{"formula": "Si with 3 Si atom(s) removed and 1 B atom(s) added (charge state −1, configuration 615006)", "xc": "r²SCAN", "relative energy (starting structure = 0) [eV]": -1.22}